Rb7K5O6 (Amm2)
functional: r2SCAN+rVV10
ΔE_hull: 87 meV per atom
energy of cohesion: 2.61 eV/atom
mass per unit volume: 3.08 g/cm^3

Sr2SnS4 (Pnma)
functional: r2SCAN+rVV10
ΔE_hull: 22 meV per atom
energy of cohesion: 4.45 eV/atom
mass per unit volume: 3.33 g/cm^3
E_form (SOC): -1.644 eV/atom
experimental value: Sr2SnS4 (orthorhombic): density = 3.66 g/cm³ (alternative orthorhombic cell, X-ray density)

Ba3MnPu2O9 (No. 150)
functional: r2SCAN+U
ΔE_hull: 56 meV per atom
mass per unit volume: 7.84 g/cm^3

Hf2ON2 (P1)
functional: r²SCAN
ΔE_hull: 7 meV per atom
energy of cohesion: 7.49 eV/atom
mass per unit volume: 10.5 g/cm^3
E_form (SOC): -2.459 eV/atom

Ba4ZrSe6 (No. 167)
functional: r2SCAN+rVV10
ΔE_hull: 0.0 meV per atom
energy of cohesion: 5.04 eV/atom
mass per unit volume: 5.33 g/cm^3

Cs2PuI2Cl4 (No. 139)
functional: r2SCAN+rVV10
ΔE_hull: 45 meV per atom
energy of cohesion: 3.52 eV/atom
mass per unit volume: 4.55 g/cm^3
E_form (SOC): -2.034 eV/atom

In2IrO6 (Pnnm)
functional: r²SCAN
ΔE_hull: 86 meV per atom
energy of cohesion: 4.48 eV/atom
mass per unit volume: 7.21 g/cm^3
E_form (SOC): -1.270 eV/atom

BaCu4TiO(PO4)4 (No. 129)
functional: r²SCAN
ΔE_hull: 0.0 meV per atom
energy of cohesion: 5.31 eV/atom
mass per unit volume: 4.18 g/cm^3

SrAuScSe3 (C2/m)
functional: r²SCAN
ΔE_hull: 119 meV per atom
energy of cohesion: 4.33 eV/atom
mass per unit volume: 6.42 g/cm^3
E_form (SOC): -1.521 eV/atom

BaNiB2O5 (No. 1)
functional: r2SCAN+U
ΔE_hull: 59 meV per atom
mass per unit volume: 4.21 g/cm^3

Ba3Bi2 (No. 122)
functional: r2SCAN+rVV10
ΔE_hull: 0.0 meV per atom
energy of cohesion: 3.53 eV/atom
mass per unit volume: 6.08 g/cm^3
E_form (SOC): -1.165 eV/atom

KLi3O2 (P21/c)
functional: r²SCAN
ΔE_hull: 44 meV per atom
energy of cohesion: 3.61 eV/atom
mass per unit volume: 2.23 g/cm^3

BiCrO3 (C2/c)
functional: r2SCAN+U
ΔE_hull: 20 meV per atom
mass per unit volume: 8.62 g/cm^3
E_form (SOC): -1.762 eV/atom
experimental value: density = 8.715 g/cm³ (perovskite, from unit-cell volume)

Rb2LiCdBr5 (Cmc21)
functional: r2SCAN+rVV10
ΔE_hull: 17 meV per atom
energy of cohesion: 2.96 eV/atom
mass per unit volume: 4.05 g/cm^3

orthorhombic zinc tantalate
functional: r²SCAN
ΔE_hull: 0.0 meV per atom
energy of cohesion: 6.62 eV/atom
mass per unit volume: 8.53 g/cm^3
E_form (SOC): -2.790 eV/atom

Ba2Co(BO3)2 (No. 12)
functional: r2SCAN+U
ΔE_hull: 0.0 meV per atom
mass per unit volume: 5.42 g/cm^3

V6O7F5 (P1)
functional: r2SCAN+U
ΔE_hull: 34 meV per atom
mass per unit volume: 4.38 g/cm^3

CsCaGaS3 (No. 63)
functional: r2SCAN+rVV10
ΔE_hull: 59 meV per atom
energy of cohesion: 4.17 eV/atom
mass per unit volume: 3.38 g/cm^3

NaMgBr3 (No. 188)
functional: r2SCAN+rVV10
ΔE_hull: 60 meV per atom
energy of cohesion: 3.16 eV/atom
mass per unit volume: 3.55 g/cm^3

RbTl2LaCl6 (No. 146)
functional: r2SCAN+rVV10
ΔE_hull: 83 meV per atom
energy of cohesion: 3.80 eV/atom
mass per unit volume: 4.07 g/cm^3
E_form (SOC): -2.000 eV/atom

Rb3Cu2Cl7 (Ccce)
functional: r2SCAN+U+rVV10
ΔE_hull: 0.0 meV per atom
mass per unit volume: 3.36 g/cm^3

LaNdCu2O2S2 (No. 99)
functional: r²SCAN
remark: 4f levels left out
ΔE_hull: 5 meV per atom
mass per unit volume: 6.33 g/cm^3

AgCuRuF6 (No. 102)
functional: r²SCAN
ΔE_hull: 77 meV per atom
energy of cohesion: 3.68 eV/atom
mass per unit volume: 5.24 g/cm^3

Rb2Na5O2Cl3 (No. 139)
functional: r²SCAN
ΔE_hull: 41 meV per atom
energy of cohesion: 3.10 eV/atom
mass per unit volume: 2.65 g/cm^3

LiV2O5 (Cmc21)
functional: r2SCAN+U
ΔE_hull: 50 meV per atom
mass per unit volume: 3.13 g/cm^3

C20H44Li2N4 (No. 2)
functional: r2SCAN+rVV10
ΔE_hull: 102 meV per atom
energy of cohesion: 4.16 eV/atom
mass per unit volume: 1.11 g/cm^3

C4H12CaO10 (No. 2)
functional: r2SCAN+rVV10
ΔE_hull: 71 meV per atom
energy of cohesion: 4.50 eV/atom
mass per unit volume: 1.87 g/cm^3

C11H19Cl2NO3RuS2 (P-1)
functional: r2SCAN+rVV10
ΔE_hull: 217 meV per atom
energy of cohesion: 4.36 eV/atom
mass per unit volume: 1.82 g/cm^3

Tl2TiI2Br4 (No. 139)
functional: r2SCAN+rVV10
ΔE_hull: 13 meV per atom
energy of cohesion: 3.12 eV/atom
mass per unit volume: 5.88 g/cm^3
E_form (SOC): -1.021 eV/atom

Li3ScI6 (No. 5)
functional: r2SCAN+rVV10
ΔE_hull: 6 meV per atom
energy of cohesion: 3.17 eV/atom
mass per unit volume: 4.38 g/cm^3
E_form (SOC): -1.372 eV/atom

Ba(NH3)2S2 (No. 2)
functional: r2SCAN+rVV10
ΔE_hull: 12 meV per atom
energy of cohesion: 3.63 eV/atom
mass per unit volume: 2.76 g/cm^3

SmTbO2Se (No. 156)
functional: r²SCAN
remark: 4f levels left out
ΔE_hull: 4 meV per atom
mass per unit volume: 7.72 g/cm^3